Calculated properties

DFT-PBEsol gives LaO6Ra2Ru [Fm-3m] (remark: not the ground state) a net magnetization of 0.30 Bohr magnetons per atom.

DFT-HSE06 gives O6SbUZn [P-31c] a largest sphere-integrated U moment magnitude of 0.91 μ_B.

DFT-r2SCAN gives Ca2IrNiSn2 [Ibam] a net magnetization of 0.036 T and a spin polarization at EF of -6 %.

HSE12s gives AgAlScSn [Pmmm] an electronic density of states near the Fermi level (within about 0.2 eV) of 0.269 states/eV per atom, a mean carrier speed at the Fermi energy of 8.948 10⁵ m/s, a G_VRH of 45.00 GPa, a Young's modulus (Voigt–Reuss–Hill average) of 114.1 GPa, a Poisson's ratio (Hill) of 0.268 and a longitudinal sound speed in the polycrystalline material of 4.741 km s⁻¹.

r2SCAN+rVV10 predicts that CsRb2TaPo4 [I-42m] has a Po-site Vzz of 9.69 ×10²¹ V/m² and an asymmetry parameter of the electric field gradient at Po of 0.03.

r2SCAN+rVV10 predicts that the C49 zirconium disilicide (001)/rhombohedral In5Cl9 (01-12) interface (remark: this method failed a lab check: work of separation) has a work of separation of 0.77 J m⁻².

DFT-r2SCAN predicts that SrRuO3 [C2/m] has a second-order elastic constant C11 of 195 GPa, a second-order elastic constant C12 of 64.9 GPa, a second-order elastic constant C13 of 103 GPa, a second-order elastic constant C22 of 318 GPa, a second-order elastic constant C23 of 62.1 GPa and a second-order elastic constant C33 of 225 GPa.

DFT-r2SCAN predicts that the 237Np Mössbauer spectrum of YNpAs2 [P4/mmm] has a δIS (Np, rel. to NpAl2) of 16 mm/s.